First-principles data

Formula, Space group, Functional, Result
Pb2LiCuS2F2, P-4m2, r2SCAN, volume of the conventional unit cell 137.8 Å³; number of formula units Z 1
Cd2Pb2STe3, P3m1, r²SCAN+SOC, volume of the conventional unit cell 303.2 Å³; number of formula units Z 1; volume per atom 37.91 Å³
SrCaRh2Si2, P4mm, r2SCAN, conventional cell volume 133.7 Å³; number of formula units Z 1
YPtIn4, Cmcm, r2SCAN, volume of the conventional unit cell 553.0 Å³; number of atoms in the cell 24; volume per atom 23.04 Å³